First-principles data

compound & space group & theory & remark & net magnetic moment [μB/formula unit] \\
\hline
Lu3MgAs3Te & P-3m1 & r2SCAN+rVV10 & - & 0.00 \\
ytterbium diboride & P6/mmm & DFT-r2SCAN & - & 0.00 \\
ScMnGe & P4/nmm & DFT-HSE06 & other calculations of this phase find no net moment & 3.73 \\
Mn$_{2}$Ni$_{3}$Si$_{3}$ & Pm & DFT-r2SCAN & - & 0.00 \\
ScV$_{3}$O$_{6}$ & R3 & DFT-PBEsol & other calculations of this phase find no net moment & 6.0 \\
Rh3TiTe6 & P-31c & DFT-PBEsol & - & 0.00 \\
Ca3Co4Ga4 & I-43m & DFT-r2SCAN & - & 0.00 \\
Nb$_{3}$As & Pm$\bar{3}$n & DFT-r2SCAN & - & 0.00 \\
Sr16Sn7PoO32 & P2/m & DFT-r2SCAN & - & 0.00 \\
CuZnSiPSe$_{2}$ & I$\bar{4}$2d & r2SCAN+rVV10 & - & 0.00 \\
NaCo2TlO4 & C2/m & PBE+U & another spin order may be lower & 5.98 \\
CeCuOTe & P4/nmm & PBEsol+SOC & another spin order may be lower & 0.94 \\